| compound | space group | case | functional | result |
|---|---|---|---|---|
| Pb2O3 | Cmcm | CB electrons | r²SCAN with spin–orbit coupling | Seebeck coefficient at 300 K (doping 1e+18 per cm³) -408 μV/K; Seebeck coefficient at 300 K (doping 1e+19 per cm³) -217 μV/K; Seebeck coefficient at 300 K (doping 1e+20 per cm³) -72 μV/K; Seebeck coefficient at 300 K (doping 1e+21 per cm³) -24 μV/K |
| Sn2TeSe6 (40-1) | C2/m | terminated by Se over Sn and, on the other side, terminated by Se over Te | r²SCAN+rVV10 | mean surface energy 0.28 J/m²; mean tensile surface stress averaged over directions 0.3 N/m |
| I41/amd Mg2NF(101) on I-42d AgInS2(110) | - | - | r²SCAN+rVV10 with HSE06 band edges | valence offset (film less substrate) -0.626 eV; conduction offset (film less substrate) 1.59 eV |
| Na2Cr2TaSe6 | C2/m | - | DFT-r2SCAN | magnetisation 0.32 T |